First-principles data

orthorhombic ZnBeTe₂ (Pmn2₁) was studied in r2SCAN and r2SCAN+rVV10 (remark: signs depend on the cell's orientation), where its ions' part of the Pockels coefficient (r33) equals 0.33 pm/V, its ions' part of the Pockels coefficient (r23) equals 0.06 pm/V, its ions' part of the Pockels coefficient (r13) equals 0.04 pm/V, its ions' part of the Pockels coefficient (r42) equals -0.04 pm/V and its ions' part of the Pockels coefficient (r51) equals -0.04 pm/V.
Within r2SCAN+rVV10, Ba2IrZnN (P4/mmm) is found to have a mean Bader basin volume (Ba) of 26.7 Å³, a mean Bader basin volume (Ir) of 28.5 Å³, a mean Bader basin volume (Zn) of 30.6 Å³ and a mean Bader basin volume (N) of 12.2 Å³.